Ac2P3N7 (#15); r2SCAN meta-GGA; field gradient Vzz (Ac) 23.5 ×10²¹ V/m²; field gradient's asymmetry (Ac) 0.15
ZrSc (#59); r2SCAN meta-GGA; field gradient Vzz (Sc) 2.81 ×10²¹ V/m²; field gradient's asymmetry (Sc) 0.91; quadrupole coupling size (Sc) 15.0 MHz; highest NQR line (Sc) 2.92 MHz; field gradient Vzz (Zr) 5.73 ×10²¹ V/m²; field gradient's asymmetry (Zr) 0.54
Pd3Ge (#62); r2SCAN meta-GGA; field gradient Vzz (Ge) 3.33 ×10²¹ V/m²; field gradient's asymmetry (Ge) 0.13; quadrupole coupling size (Ge) 15.8 MHz; highest NQR line (Ge) 2.63 MHz
InLiCl2 (#46); r²SCAN+rVV10; field gradient Vzz (Li) 0.042 ×10²¹ V/m²; field gradient's asymmetry (Li) 0.51; quadrupole coupling size (Li) 0.041 MHz; highest NQR line (Li) 0.021 MHz; field gradient Vzz (In) -7.36 ×10²¹ V/m²; field gradient's asymmetry (In) 0.61
NbMnLaCaO6 (#7); r²SCAN+U; field gradient Vzz (Ca) 3.85 ×10²¹ V/m²; field gradient's asymmetry (Ca) 0.97; quadrupole coupling size (Ca) 3.80 MHz; highest NQR line (Ca) 0.731 MHz; field gradient Vzz (La) 20.2 ×10²¹ V/m²; field gradient's asymmetry (La) 0.73
Ag3In (I4/mmm); r2SCAN meta-GGA; field gradient Vzz (In) -0.45 ×10²¹ V/m²; field gradient's asymmetry (In) 0.00; quadrupole coupling size (In) 8.40 MHz; highest NQR line (In) 1.40 MHz
InNi4La2Sb3 (#115); r2SCAN meta-GGA; field gradient Vzz (La) -4.12 ×10²¹ V/m²; field gradient's asymmetry (La) 0.87; quadrupole coupling size (La) 20.5 MHz; highest NQR line (La) 4.04 MHz; field gradient Vzz (In) -12.5 ×10²¹ V/m²; field gradient's asymmetry (In) 0.00
NH4K5Zn4Sn5S17 (I-4m2); r²SCAN+rVV10; field gradient Vzz (Zn) 1.82 ×10²¹ V/m²; field gradient's asymmetry (Zn) 0.22; quadrupole coupling size (Zn) 5.37 MHz; highest NQR line (Zn) 1.60 MHz; field gradient Vzz (N) 0.068 ×10²¹ V/m²; field gradient's asymmetry (N) 0.00
ZrCoCa2O6 (#14); r²SCAN+U; field gradient Vzz (Ca) -2.17 ×10²¹ V/m²; field gradient's asymmetry (Ca) 0.37; quadrupole coupling size (Ca) 2.14 MHz; highest NQR line (Ca) 0.451 MHz; field gradient Vzz (Co) 14.2 ×10²¹ V/m²; field gradient's asymmetry (Co) 0.07
FeNi6Rh2 (C2/m); r2SCAN meta-GGA; field gradient Vzz (Fe) 3.21 ×10²¹ V/m²; field gradient's asymmetry (Fe) 0.34; field gradient Vzz (Rh) -1.62 ×10²¹ V/m²; field gradient's asymmetry (Rh) 0.07
Al4ScY3 (#123); r2SCAN meta-GGA; field gradient Vzz (Sc) 0.59 ×10²¹ V/m²; field gradient's asymmetry (Sc) 0.00; quadrupole coupling size (Sc) 3.16 MHz; highest NQR line (Sc) 0.676 MHz
Ca6In2O (Fm-3m); r2SCAN meta-GGA; field gradient Vzz (Ca) -0.24 ×10²¹ V/m²; field gradient's asymmetry (Ca) 0.00; quadrupole coupling size (Ca) 0.241 MHz; highest NQR line (Ca) 0.052 MHz; field gradient Vzz (In) 0.00 ×10²¹ V/m²; field gradient Vzz (O) 0.00 ×10²¹ V/m²
Ru4Sc5Ge (#123); r2SCAN meta-GGA; field gradient Vzz (Ge) -3.88 ×10²¹ V/m²; field gradient's asymmetry (Ge) 0.00; quadrupole coupling size (Ge) 18.4 MHz; highest NQR line (Ge) 3.06 MHz
Ti3Ni2Ga3 (P-62m); r2SCAN meta-GGA; field gradient Vzz (Ti) 2.86 ×10²¹ V/m²; field gradient's asymmetry (Ti) 0.39; quadrupole coupling size (Ti) 17.1 MHz; highest NQR line (Ti) 3.61 MHz; field gradient Vzz (Ni) 1.43 ×10²¹ V/m²; field gradient's asymmetry (Ni) 0.00
Mg2SrSi (#129); r2SCAN meta-GGA; field gradient Vzz (Sr) 4.72 ×10²¹ V/m²; field gradient's asymmetry (Sr) 0.00; quadrupole coupling size (Sr) 34.8 MHz; highest NQR line (Sr) 5.80 MHz; field gradient Vzz (Si) 2.56 ×10²¹ V/m²; field gradient's asymmetry (Si) 0.00
Ga2FeS4 (#82); r2SCAN meta-GGA; field gradient Vzz (Fe) -14.5 ×10²¹ V/m²; field gradient's asymmetry (Fe) 0.29; field gradient Vzz (S) -9.69 ×10²¹ V/m²; field gradient's asymmetry (S) 0.66; quadrupole coupling size (S) 16.3 MHz; highest NQR line (S) 8.69 MHz